{"compound": "Ca3Mg", "space_group": "#63", "method": "r2SCAN", "energy above the hull (EAH) [meV atom⁻¹]": 37, "crystal binding energy relative to isolated atoms [eV atom⁻¹]": 2.00, "electronic DOS g(EF) [per eV per atom]": 0.83, "γ_bare [mJ/(mol K²)]": 7.80, "calculated density [g/cm^3]": 1.58}
{"compound": "Ti8ZnBi2", "space_group": "#12", "method": "r2SCAN", "energy above the hull (EAH) [meV atom⁻¹]": 62, "crystal binding energy relative to isolated atoms [eV atom⁻¹]": 4.08, "electronic DOS g(EF) [per eV per atom]": 0.52, "γ_bare [mJ/(mol K²)]": 13.6, "calculated density [g/cm^3]": 7.04, "SOC-corrected formation energy [eV atom⁻¹]": -0.108}
{"compound": "Sc3Ir2Ag", "space_group": "#123", "method": "r2SCAN", "energy above the hull (EAH) [meV atom⁻¹]": 0.0, "crystal binding energy relative to isolated atoms [eV atom⁻¹]": 5.73, "electronic DOS g(EF) [per eV per atom]": 0.43, "γ_bare [mJ/(mol K²)]": 6.12, "calculated density [g/cm^3]": 9.80, "SOC-corrected formation energy [eV atom⁻¹]": -0.851}
{"compound": "La8MgAg2", "space_group": "#12", "method": "r2SCAN", "energy above the hull (EAH) [meV atom⁻¹]": 28, "crystal binding energy relative to isolated atoms [eV atom⁻¹]": 3.64, "electronic DOS g(EF) [per eV per atom]": 1.04, "γ_bare [mJ/(mol K²)]": 26.8, "calculated density [g/cm^3]": 6.22}
{"compound": "Sc4NiPd2", "space_group": "#166", "method": "r2SCAN", "energy above the hull (EAH) [meV atom⁻¹]": 69, "crystal binding energy relative to isolated atoms [eV atom⁻¹]": 4.75, "electronic DOS g(EF) [per eV per atom]": 0.70, "γ_bare [mJ/(mol K²)]": 11.62, "calculated density [g/cm^3]": 5.59}
{"compound": "Sc2InAl2", "space_group": "P4/mbm", "method": "r2SCAN", "energy above the hull (EAH) [meV atom⁻¹]": 110, "crystal binding energy relative to isolated atoms [eV atom⁻¹]": 3.96, "electronic DOS g(EF) [per eV per atom]": 0.31, "γ_bare [mJ/(mol K²)]": 3.65, "calculated density [g/cm^3]": 4.25}
{"compound": "FeCo4Ga3", "space_group": "R-3m", "method": "r2SCAN", "energy above the hull (EAH) [meV atom⁻¹]": 23, "crystal binding energy relative to isolated atoms [eV atom⁻¹]": 4.21, "electronic DOS g(EF) [per eV per atom]": 0.58, "γ_bare [mJ/(mol K²)]": 10.96, "calculated density [g/cm^3]": 8.92}
{"compound": "Ba2Sr7", "space_group": "#162", "method": "r2SCAN", "energy above the hull (EAH) [meV atom⁻¹]": 7, "crystal binding energy relative to isolated atoms [eV atom⁻¹]": 1.85, "electronic DOS g(EF) [per eV per atom]": 1.01, "γ_bare [mJ/(mol K²)]": 21.42, "calculated density [g/cm^3]": 2.77}
{"compound": "Ba3Mg7Sn4", "space_group": "#12", "method": "r2SCAN", "energy above the hull (EAH) [meV atom⁻¹]": 46, "crystal binding energy relative to isolated atoms [eV atom⁻¹]": 2.68, "electronic DOS g(EF) [per eV per atom]": 0.33, "γ_bare [mJ/(mol K²)]": 10.8, "calculated density [g/cm^3]": 4.27, "SOC-corrected formation energy [eV atom⁻¹]": -0.462}
{"compound": "AgMnS2", "space_group": "#12", "method": "r2SCAN", "energy above the hull (EAH) [meV atom⁻¹]": 28, "crystal binding energy relative to isolated atoms [eV atom⁻¹]": 3.60, "electronic DOS g(EF) [per eV per atom]": 0.22, "γ_bare [mJ/(mol K²)]": 2.08, "calculated density [g/cm^3]": 4.79}
{"compound": "EuPd2P2", "space_group": "#139", "method": "r2SCAN", "energy above the hull (EAH) [meV atom⁻¹]": 0.0, "crystal binding energy relative to isolated atoms [eV atom⁻¹]": 4.42, "electronic DOS g(EF) [per eV per atom]": 0.50, "γ_bare [mJ/(mol K²)]": 5.90, "calculated density [g/cm^3]": 8.28}
{"compound": "SrMgCu2", "space_group": "#194", "method": "r2SCAN", "energy above the hull (EAH) [meV atom⁻¹]": 55, "crystal binding energy relative to isolated atoms [eV atom⁻¹]": 2.87, "electronic DOS g(EF) [per eV per atom]": 0.45, "γ_bare [mJ/(mol K²)]": 4.24, "calculated density [g/cm^3]": 4.32}
{"compound": "Ta10Ga6N", "space_group": "P-31m", "method": "r2SCAN", "energy above the hull (EAH) [meV atom⁻¹]": 0.0, "crystal binding energy relative to isolated atoms [eV atom⁻¹]": 6.45, "electronic DOS g(EF) [per eV per atom]": 0.31, "γ_bare [mJ/(mol K²)]": 12.6, "calculated density [g/cm^3]": 13.93, "SOC-corrected formation energy [eV atom⁻¹]": -0.498}
{"compound": "CsSrCrS4", "space_group": "P21/m", "method": "r²SCAN+rVV10", "energy above the hull (EAH) [meV atom⁻¹]": 111, "crystal binding energy relative to isolated atoms [eV atom⁻¹]": 4.05, "electronic DOS g(EF) [per eV per atom]": 0.37, "γ_bare [mJ/(mol K²)]": 6.02, "calculated density [g/cm^3]": 3.48}
{"compound": "CoPtSb6", "space_group": "#12", "method": "r²SCAN+rVV10", "energy above the hull (EAH) [meV atom⁻¹]": 51, "crystal binding energy relative to isolated atoms [eV atom⁻¹]": 3.71, "electronic DOS g(EF) [per eV per atom]": 0.41, "γ_bare [mJ/(mol K²)]": 7.76, "calculated density [g/cm^3]": 8.26, "SOC-corrected formation energy [eV atom⁻¹]": -0.215}
{"compound": "Hf2Fe3Ge", "space_group": "R-3m", "method": "r2SCAN", "energy above the hull (EAH) [meV atom⁻¹]": 40, "crystal binding energy relative to isolated atoms [eV atom⁻¹]": 5.47, "electronic DOS g(EF) [per eV per atom]": 0.39, "γ_bare [mJ/(mol K²)]": 5.52, "calculated density [g/cm^3]": 11.3, "SOC-corrected formation energy [eV atom⁻¹]": -0.370}